Calculated properties

Crystal & Symmetry & Case & measured & Theory & Remark & Result \\
\hline
Ir2Al2Si & P-3m1 & - & - & r²SCAN & - & crystal density 10.32 g/cc; cohesive energy 6.02 eV atom⁻¹; total DOS at the Fermi energy 0.35 per eV per atom \\
TaHfN$_{2}$ & P6$_{3}$/mmc & - & - & r²SCAN & - & crystal density 14.56 g/cc; E$_{hull}$ (compound itself excluded from the hull) 171 meV atom⁻¹; cohesive energy 7.44 eV atom⁻¹; total DOS at the Fermi energy 0.45 per eV per atom \\
a-Ti$_{22}$Nb$_{5.6}$Ga$_{3}$Zr$_{2.3}$O$_{67.1}$ & - & - & - & r2SCAN+rVV10 & a learned potential made the glass & volumetric mass density 4.31 g/cc \\
Sc$_{2}$CuKSe$_{4}$ & Cmcm & - & - & r2SCAN+rVV10 & - & crystal density 4.66 g/cc; cohesive energy 4.62 eV atom⁻¹ \\
Nb$_{3}$SbH & P4$_{2}$/mmc & - & - & r²SCAN & - & crystal density 8.72 g/cc; cohesive energy 5.16 eV atom⁻¹; total DOS at the Fermi energy 0.394 per eV per atom \\
Bi$_{2}$Ni & Fm$\bar{3}$m & - & - & r2SCAN+rVV10 & - & crystal density 11.10 g/cc; E$_{hull}$ (compound itself excluded from the hull) 89 meV atom⁻¹; cohesive energy 3.25 eV atom⁻¹; total DOS at the Fermi energy 0.38 per eV per atom \\
rocksaline MoMgN$_{2}$ & - & - & - & r²SCAN & - & crystal density 6.38 g/cc; E$_{hull}$ (compound itself excluded from the hull) -217 meV atom⁻¹; cohesive energy 5.30 eV atom⁻¹ \\
RhCaSi$_{2}$ & Cmcm & - & - & r²SCAN & - & crystal density 4.56 g/cc; E$_{hull}$ (compound itself excluded from the hull) 38 meV atom⁻¹; cohesive energy 4.99 eV atom⁻¹; total DOS at the Fermi energy 0.39 per eV per atom \\
bromellite (beryllium oxide) & - & - & density 3 g/cm³ (alpha, hexagonal), cohesive energy 283 kcal/mol (four-coordinate structure) & r2SCAN+rVV10 & - & crystal density 3.04 g/cc; E$_{hull}$ (compound itself excluded from the hull) -2988 meV atom⁻¹; cohesive energy 6.39 eV atom⁻¹ \\
CuLaTeSe & P2$_{1}$/c & - & - & r2SCAN+rVV10 & - & crystal density 6.86 g/cc; E$_{hull}$ (compound itself excluded from the hull) -10 meV atom⁻¹; cohesive energy 4.81 eV atom⁻¹ \\
RhSr$_{3}$C$_{3}$P$_{2}$N & Pm & - & - & r²SCAN & - & crystal density 3.666 g/cc; avg. NN distance r$_{NN}$ 1.927 angstrom; a-axis length 9.252 angstrom; lattice parameter b 5.667 angstrom; c lattice constant 9.279 angstrom; lattice angle β of the conventional cell 117.2 deg \\
AuPd$_{4}$Sr$_{2}$As$_{3}$ & P$\bar{4}$m2 & - & - & r²SCAN & - & crystal density 8.37 g/cc \\
Pt$_{6}$TaSb & P4/mmm & - & - & GGA-PBEsol & - & crystal density 19.11 g/cc; avg. NN distance r$_{NN}$ 2.761 angstrom; a-axis length 3.971 angstrom; c lattice constant 8.121 angstrom; average distance from the Pt site to its 12 nearest neighbors 2.830 angstrom \\
TlPbIn6O12 & R-3 & - & - & r²SCAN & - & crystal density 7.78 g/cc; E$_{hull}$ (compound itself excluded from the hull) 106 meV atom⁻¹; cohesive energy 4.19 eV atom⁻¹; total DOS at the Fermi energy 0.08 per eV per atom \\
AuV$_{4}$SiC$_{2}$ & P$\bar{6}$m2 & - & - & r²SCAN & - & crystal density 7.951 g/cc; avg. NN distance r$_{NN}$ 2.175 angstrom; a-axis length 2.947 angstrom; c lattice constant 12.57 angstrom; average distance from the V site to its 3 nearest neighbors 2.014 angstrom \\
Pd$_{16}$Ta$_{2}$Ti$_{4}$Hf$_{6}$C & P4/mmm & ISPIN = 1 & - & r²SCAN & - & crystal density 11.81 g/cc; cohesive energy 5.72 eV atom⁻¹; total DOS at the Fermi energy 0.671 per eV per atom \\
FeNi5Zn4 & P4/mmm & - & - & r²SCAN & - & crystal density 8.78 g/cc \\
CuY amorphous alloy (atomic ratio Cu:Y = 57:43) & - & - & - & r²SCAN & a learned potential made the glass & mass per unit volume 6.120 g/cc; formation energy -0.158 eV atom⁻¹ \\
SnS (tin monosulfide) & Ama2 & - & SnS (Pnma): cohesive energy 682 kJ/mol (heats of formation); SnS (orthorhombic, Pnma): density 5.08 g/cm³ & r2SCAN+rVV10 & - & crystal density 5.13 g/cc; E$_{hull}$ (compound itself excluded from the hull) 20 meV atom⁻¹; cohesive energy 3.77 eV atom⁻¹ \\
a-Hf$_{24.3}$La$_{15.5}$O$_{36.7}$N$_{23.5}$ & - & - & - & r2SCAN+rVV10 & a learned potential made the glass & volumetric mass density 8.24 g/cc \\
Pt$_{5}$Mn$_{4}$ & I4/mmm & - & - & GGA-PBEsol & - & crystal density 15.40 g/cc; avg. NN distance r$_{NN}$ 2.687 angstrom; a-axis length 8.288 angstrom; c lattice constant 3.752 angstrom; average distance from the Mn site to its 12 nearest neighbors 2.719 angstrom \\
Mn3AsPo2 & I4/mmm & - & - & r2SCAN+rVV10 & - & crystal density 6.48 g/cc; E$_{hull}$ (compound itself excluded from the hull) 70 meV atom⁻¹; cohesive energy 3.36 eV atom⁻¹ \\
PbCdNaSb & F$\bar{4}$3m & - & - & r²SCAN & - & crystal density 6.789 g/cc; avg. NN distance r$_{NN}$ 3.329 angstrom; a-axis length 7.688 angstrom; average distance from the Cd site to its 8 nearest neighbors 3.329 angstrom \\
Ac4P3S & Cmmm & - & - & r2SCAN+rVV10 & - & crystal density 7.07 g/cc; E$_{hull}$ (compound itself excluded from the hull) 1 meV atom⁻¹; cohesive energy 5.58 eV atom⁻¹; total DOS at the Fermi energy 0.23 per eV per atom \\
Cd$_{16}$Hg$_{16}$O$_{31}$Te & Cm & - & - & r²SCAN & - & crystal density 8.69 g/cc; E$_{hull}$ (compound itself excluded from the hull) 75 meV atom⁻¹; cohesive energy 2.60 eV atom⁻¹ \\
TiOF2 & P4/mmm & - & TiOF2 (cubic, Pm-3m): density 3.09 g/cm³ (X-ray diffraction) & r²SCAN & - & crystal density 3.03 g/cc; E$_{hull}$ (compound itself excluded from the hull) 109 meV atom⁻¹; cohesive energy 5.78 eV atom⁻¹ \\
ZnRhSc & Cmcm & - & - & r²SCAN & - & crystal density 7.14 g/cc; E$_{hull}$ (compound itself excluded from the hull) 53 meV atom⁻¹; cohesive energy 4.40 eV atom⁻¹; total DOS at the Fermi energy 0.55 per eV per atom \\
Ir$_{2}$O$_{3}$ (iridium(III) oxide) & Pm & - & - & r²SCAN & - & crystal density 12.92 g/cc; E$_{hull}$ (compound itself excluded from the hull) 72 meV atom⁻¹; cohesive energy 5.34 eV atom⁻¹; total DOS at the Fermi energy 0.55 per eV per atom \\
Bi$_{3}$RhTe & P2$_{1}$/m & - & - & r2SCAN+rVV10 & - & crystal density 9.82 g/cc \\
a-Zr$_{16.2}$La$_{8.5}$Hf$_{7.4}$Al$_{3.2}$O$_{64.7}$ & - & - & - & r2SCAN+rVV10 & a learned potential made the glass & mass per unit volume 6.205 g/cc; Young's modulus E 111.469 GPa; mean number of nearest neighbours around a cation 6.248; mean bond length 2.197 angstrom; formation energy -3.667 eV atom⁻¹ \\
ZnCr & Pm$\bar{3}$m & - & - & GGA-PBEsol & - & crystal density 7.247 g/cc; avg. NN distance r$_{NN}$ 2.595 angstrom; a-axis length 2.996 angstrom; average distance from the Zn site to its 8 nearest neighbors 2.595 angstrom \\
a-Hf$_{28.6}$Ba$_{7.1}$O$_{64.3}$ & - & - & - & r2SCAN+rVV10 & a learned potential made the glass & volumetric mass density 8.40 g/cc \\